{"compound": "NiSb2", "space_group": "Pnnm, #58", "method": "r²SCAN", "distance to the convex hull [meV atom⁻¹]": 0.0, "crystal binding energy relative to isolated atoms [eV per atom]": 3.44, "total DOS at the Fermi energy [per eV per atom]": 0.42, "bare Sommerfeld coefficient [mJ/(mol K²)]": 2.94, "calculated density [g/cm³]": 7.92, "spin-orbit-corrected formation energy per atom [eV per atom]": -0.191, "expt.": "density = 8.01 g/cm³ (marcasite, 298 K), formation enthalpy = -74.1 kJ/mol, or -0.256 eV/atom (ε)"}
{"compound": "ordered V3Ga0.5Al0.5", "space_group": "Pm-3, #200", "method": "r²SCAN", "distance to the convex hull [meV atom⁻¹]": 62, "crystal binding energy relative to isolated atoms [eV per atom]": 4.52, "total DOS at the Fermi energy [per eV per atom]": 0.91, "bare Sommerfeld coefficient [mJ/(mol K²)]": 8.56, "calculated density [g/cm³]": 5.94}